Calculated properties

TcV<sub>2</sub>TiO<sub>8</sub> (C2/m) was studied in r²SCAN+U, where its unit cell volume (24 atoms) equals 247.2 Å³ and its volume per atom equals 10.30 Å³.
CsSbF6 (R-3) was studied in PBEsol, where its unit cell volume (hexagonal axes) equals 438.7 Å³ and its number of atoms in the cell equals 24.
Sb<sub>4</sub>S<sub>3</sub>Te<sub>3</sub> (Cm) was studied in PBE+D3, where its unit cell volume equals 579.6 Å³, its number of formula units Z equals 2 and its volume per atom equals 28.98 Å³.
ZnAgSrSi<sub>2</sub> (I-4m2) was studied in r²SCAN, where its unit cell volume (10 atoms) equals 195.6 Å³ and its volume per atom equals 19.56 Å³.
Co<sub>2</sub>TiB<sub>4</sub> (Immm) was studied in r²SCAN, where its unit cell volume (Z = 2) equals 112.3 Å³.
Within optB88-vdW, BiIn<sub>3</sub>Te<sub>2</sub> (I4/mmm) is found to have a unit cell volume (12 atoms) of 381.2 Å³.
Within r²SCAN, Cu<sub>2</sub>ZrGe<sub>2</sub> (I4/mmm) is found to have a unit cell volume of 154.1 Å³ and a number of formula units Z of 2.
La<sub>8</sub>P<sub>3</sub>S<sub>5</sub> (R-3m) was studied in r²SCAN+rVV10, where its unit cell volume (hexagonal axes, Z = 3) equals 1255 Å³.
Within r²SCAN+rVV10, kesterite SnZnCuAgSe<sub>4</sub> is found to have a unit cell volume of 389.0 Å³, a number of formula units Z of 2 and a volume per atom of 24.31 Å³.
Al<sub>2</sub>Ni<sub>8</sub>P (Immm) was studied in PBEsol, where its unit cell volume equals 244.8 Å³, its number of formula units Z equals 2 and its volume per atom equals 11.13 Å³.
Within MACE-MPA-0 (machine-learned potential), ZrRuFeGe (F-43m) is found to have a unit cell volume (16 atoms) of 236.4 Å³.
Within r²SCAN, Al<sub>2</sub>GaZr (I4/mmm) is found to have a unit cell volume (Z = 2) of 139.6 Å³ and a volume per atom of 17.45 Å³.
YLu<sub>2</sub>N<sub>3</sub> (Immm) was studied in r²SCAN, where its unit cell volume (Z = 2) equals 165.0 Å³ and its volume per atom equals 13.75 Å³.
Within PBEsol, rock-salt lanthanum monotelluride (Fm-3m) is found to have a unit cell volume (Z = 4) of 261.1 Å³.
Within r²SCAN, zinc monouranate (ZnUO<sub>4</sub>) (Cmmm) is found to have a unit cell volume (Z = 2) of 150.1 Å³.
Within PBEsol, IrNiPb4 (P4/mmm) is found to have a unit cell volume (6 atoms) of 139.9 Å³.
Within r²SCAN, La11In6Si4 (I4/mmm) is found to have a unit cell volume of 2522 Å³, a number of atoms in the cell of 84 and a volume per atom of 30.02 Å³.
Within PBEsol, InAlPAs (Pmm2) is found to have a unit cell volume of 95.95 Å³ and a number of atoms in the cell of 4.
V<sub>2</sub>FeKO<sub>6</sub> (P4mm) was studied in PBE+U, where its unit cell volume (Z = 1) equals 147.9 Å³.
Within r²SCAN, rock-salt mercury(II) sulfide is found to have a unit cell volume (8 atoms) of 169.2 Å³.
Within r²SCAN+U, WLiF<sub>4</sub> (P2/c) is found to have a unit cell volume (Z = 2) of 140.5 Å³.
Within r²SCAN, Fe<sub>3</sub>W (P4/mmm) is found to have a unit cell volume (4 atoms) of 50.31 Å³.
Y2MnPt9 (I4/mmm) was studied in PBEsol (remark: not the ground state), where its unit cell volume (48 atoms) equals 771.4 Å³.
Within r²SCAN, Al<sub>2</sub>Ni<sub>6</sub>Zr<sub>3</sub> (Im-3m) is found to have a unit cell volume of 623.0 Å³, a number of formula units Z of 4 and a volume per atom of 14.16 Å³.